First-principles data

Calculations on hexagonal Ni5Ta in No. 189 (-4.5% [0001] uniaxial strain) with PBEsol+DMFT yield a γ_el of 12.312 mJ/(mol K²).
Calculations on Mg2Cd3Se5 in I-4m2 with PET-OMAD-S (machine-learned potential) yield a min. optical phonon freq. at Γ (imag. as negative) of 32.74 1/cm, an α_V/3 (300 K) of 4.274 ppm/°C, a Grüneisen γ(300 K) of 0.438, a C_p(300 K) of 237.3 J/(mol K) and a S at 298.15 K of 407.3 J/(mol K).
Calculations on Lu2Si2O7 in P21/c with DFT-r2SCAN yield a vibrational entropy S_vib at T = 50 K of 14 J/(mol K), a vibrational entropy S_vib at T = 100 K of 51 J/(mol K), a vibrational entropy S_vib at T = 200 K of 126 J/(mol K), a vibrational entropy S_vib at T = 298 K of 194 J/(mol K), a vibrational entropy S_vib at T = 600 K of 345 J/(mol K) and a vibrational entropy S_vib at T = 1000 K of 475 J/(mol K).
With DFT-r2SCAN, we obtain for orthorhombic Ba2BiO5Sr in No. 36 a ΔE_hull of 91 meV atom⁻¹, a cohesive energy per atom of 4.80 eV/atom, a DOS(E_F) of 0.09 per eV per atom, an unrenormalized Sommerfeld coefficient γ_0 of 1.89 mJ/(mol K²), a ρ_calc of 6.58 g/cm^3 and a SOC-corrected formation energy of -2.265 eV/atom.
With DFT-r2SCAN, we obtain for hexagonal CuS7SiSm3 in No. 173 a C_V at 50 K of 70 J/(mol K), a C_V at 100 K of 157 J/(mol K), a C_V at 200 K of 239 J/(mol K), a C_V at 298 K of 268 J/(mol K), a C_V at 600 K of 290 J/(mol K) and a C_V at 1000 K of 296 J/(mol K).
Calculations on orthorhombic Fe8GaGe2 in No. 71 with DFT-r2SCAN yield a ΔE_hull of 97 meV atom⁻¹, a cohesive energy per atom of 4.35 eV/atom, a DOS(E_F) of 0.50 per eV per atom, an unrenormalized Sommerfeld coefficient γ_0 of 13.1 mJ/(mol K²) and a ρ_calc of 7.78 g/cm^3.
Calculations on beta-cobalt (Co) (-2% [001] uniaxial strain) with PBEsol+DMFT yield a γ_el of 11.62 mJ/(mol K²). In the lab, unstrained Co (P63/mmc) shows a Sommerfeld coefficient of 4.5 mJ/(mol K²).
With DFT-r2SCAN, we obtain for hexagonal C2InSSc4 in No. 187 a ΔE_hull of 12 meV atom⁻¹, a cohesive energy per atom of 5.69 eV/atom, a DOS(E_F) of 0.18 per eV per atom, an unrenormalized Sommerfeld coefficient γ_0 of 3.44 mJ/(mol K²) and a ρ_calc of 4.27 g/cm^3.
With r2SCAN, quasi-harmonic to first order, at constant pressure, with the electrons' part, if any, we obtain for orthorhombic AlMg2Sc in No. 47 a r2SCAN-calculated heat capacity Cp at 300 K of 94.8 J/(mol K).
Calculations on monoclinic Ho(CH3ON)2(HCO2)3 in No. 5 with DFT-r2SCAN yield a vibrational entropy S_vib at T = 50 K of 35 J/(mol K), a vibrational entropy S_vib at T = 100 K of 120 J/(mol K), a vibrational entropy S_vib at T = 200 K of 265 J/(mol K), a vibrational entropy S_vib at T = 298 K of 375 J/(mol K), a vibrational entropy S_vib at T = 600 K of 625 J/(mol K) and a vibrational entropy S_vib at T = 1000 K of 860 J/(mol K).
Calculations on manganese aluminum boride MAB phase (Mn2AlB2) with PBEsol+DMFT yield a γ_el of 19.965 mJ/(mol K²).
With PBEsol+DMFT, we obtain for tetragonal Al2PtTi in No. 123 a γ_el of 3.308 mJ/(mol K²).
With r2SCAN+U, we obtain for orthorhombic CrO5P in No. 62 a vibrational entropy S_vib at T = 50 K of 7.7 J/(mol K), a vibrational entropy S_vib at T = 100 K of 27.3 J/(mol K), a vibrational entropy S_vib at T = 200 K of 70.7 J/(mol K), a vibrational entropy S_vib at T = 298 K of 109.9 J/(mol K), a vibrational entropy S_vib at T = 600 K of 202.3 J/(mol K) and a vibrational entropy S_vib at T = 1000 K of 283.5 J/(mol K).
With DFT-r2SCAN, we obtain for Y5Co2Pt in I4/mcm a ΔE_hull of 40 meV atom⁻¹, a cohesive energy per atom of 4.86 eV/atom, a DOS(E_F) of 0.80 per eV per atom, an unrenormalized Sommerfeld coefficient γ_0 of 15.20 mJ/(mol K²), a ρ_calc of 6.77 g/cm^3 and a SOC-corrected formation energy of -0.396 eV/atom.
Calculations on Mg2In3 in R-3m with DFT-r2SCAN yield a ΔE_hull of 30 meV atom⁻¹, a cohesive energy per atom of 2.21 eV/atom, a DOS(E_F) of 0.36 per eV per atom, an unrenormalized Sommerfeld coefficient γ_0 of 4.25 mJ/(mol K²) and a ρ_calc of 5.47 g/cm^3.
Calculations on Ba3Rh2IrO9 in R-3m with DFT-r2SCAN yield a ΔE_hull of 17 meV atom⁻¹, a cohesive energy per atom of 5.15 eV/atom, a DOS(E_F) of 0.41 per eV per atom, an unrenormalized Sommerfeld coefficient γ_0 of 14.4 mJ/(mol K²), a ρ_calc of 7.59 g/cm^3 and a SOC-corrected formation energy of -1.851 eV/atom.
Calculations on cubic CuGaIrMg in No. 216 with DFT-r2SCAN yield a ΔE_hull of 78 meV atom⁻¹, a cohesive energy per atom of 4.21 eV/atom, a DOS(E_F) of 0.35 per eV per atom, an unrenormalized Sommerfeld coefficient γ_0 of 3.32 mJ/(mol K²), a ρ_calc of 10.36 g/cm^3 and a SOC-corrected formation energy of -0.301 eV/atom.
With DFT-r2SCAN, we obtain for orthorhombic Ag3Ca4Sn in No. 25 a ΔE_hull of 64 meV atom⁻¹, a cohesive energy per atom of 2.93 eV/atom, a DOS(E_F) of 0.50 per eV per atom, an unrenormalized Sommerfeld coefficient γ_0 of 9.44 mJ/(mol K²), a ρ_calc of 4.55 g/cm^3 and a SOC-corrected formation energy of -0.406 eV/atom.
With DFT-r2SCAN, we obtain for tetragonal CuSnY in No. 129 a ΔE_hull of 47 meV atom⁻¹, a cohesive energy per atom of 4.39 eV/atom, a DOS(E_F) of 0.29 per eV per atom, an unrenormalized Sommerfeld coefficient γ_0 of 2.01 mJ/(mol K²), a ρ_calc of 6.82 g/cm^3 and a SOC-corrected formation energy of -0.635 eV/atom.
Calculations on monoclinic CuPtZn3 in No. 15 with DFT-r2SCAN yield a ΔE_hull of 28 meV atom⁻¹, a cohesive energy per atom of 3.13 eV/atom, a DOS(E_F) of 0.29 per eV per atom, an unrenormalized Sommerfeld coefficient γ_0 of 3.45 mJ/(mol K²), a ρ_calc of 11.2 g/cm^3 and a SOC-corrected formation energy of -0.320 eV/atom.
With DFT-r2SCAN, we obtain for monoclinic CaGe2O5 a C_V at 50 K of 15.2 J/(mol K), a C_V at 100 K of 52.8 J/(mol K), a C_V at 200 K of 112.0 J/(mol K), a C_V at 298 K of 144.8 J/(mol K), a C_V at 600 K of 181.6 J/(mol K) and a C_V at 1000 K of 192.8 J/(mol K).
Calculations on tetragonal Ag2MoPd9 in No. 123 with DFT-r2SCAN yield a ΔE_hull of 42 meV atom⁻¹, a cohesive energy per atom of 4.07 eV/atom, a DOS(E_F) of 0.87 per eV per atom, an unrenormalized Sommerfeld coefficient γ_0 of 24.6 mJ/(mol K²) and a ρ_calc of 11.51 g/cm^3.
Calculations on tetragonal GaZr in No. 141 with DFT-r2SCAN yield a vibrational entropy S_vib at T = 50 K of 4.6 J/(mol K), a vibrational entropy S_vib at T = 100 K of 19.6 J/(mol K), a vibrational entropy S_vib at T = 200 K of 46.2 J/(mol K), a vibrational entropy S_vib at T = 298 K of 64.4 J/(mol K), a vibrational entropy S_vib at T = 600 K of 98.2 J/(mol K) and a vibrational entropy S_vib at T = 1000 K of 123.6 J/(mol K).
With PBEsol+DMFT, we obtain for NbNi in Pmma a γ_el of 6.926 mJ/(mol K²).
Calculations on cubic Co5CuS8 in No. 216 with DFT-r2SCAN yield a ΔE_hull of 0.0 meV atom⁻¹, a cohesive energy per atom of 4.18 eV/atom, a DOS(E_F) of 0.30 per eV per atom, an unrenormalized Sommerfeld coefficient γ_0 of 9.9 mJ/(mol K²) and a ρ_calc of 4.87 g/cm^3.
Calculations on a-Al0.83Hf0.17O1.001N0.389 with r2SCAN+rVV10 (remark: a learned potential made the glass) yield a lattice vibrational entropy at 300 K of 1.70 k_B per atom and a phonon zero-point energy of 87.3 meV atom⁻¹.
With PBEsol+DMFT, we obtain for hexagonal CGaMnZr in No. 187 (at the lattice parameters of TiMnGaC) a γ_el of 10.996 mJ/(mol K²).
Calculations on cubic AlNb6Sb in No. 200 ((1+1) SL) with PBEsol+DMFT yield a γ_el of 37.568 mJ/(mol K²).
With DFT-r2SCAN, we obtain for PbIr2O6 in P-31m a ΔE_hull of 73 meV atom⁻¹, a cohesive energy per atom of 4.71 eV/atom, a DOS(E_F) of 0.35 per eV per atom, an unrenormalized Sommerfeld coefficient γ_0 of 7.29 mJ/(mol K²), a ρ_calc of 9.38 g/cm^3 and a SOC-corrected formation energy of -0.920 eV/atom.
Calculations on monoclinic Ni2RhV2 in No. 12 with DFT-r2SCAN yield a ΔE_hull of 86 meV atom⁻¹, a cohesive energy per atom of 5.05 eV/atom, a DOS(E_F) of 0.77 per eV per atom, an unrenormalized Sommerfeld coefficient γ_0 of 9.05 mJ/(mol K²) and a ρ_calc of 8.76 g/cm^3.
Calculations on Ir5Ru7 in P3m1 with PBEsol+DMFT yield a γ_el of 27.64 mJ/(mol K²).
Calculations on MoVFeAl in P4mm (on the lattice of MoMnFeAl) with PBEsol+DMFT yield a γ_el of 38.296 mJ/(mol K²).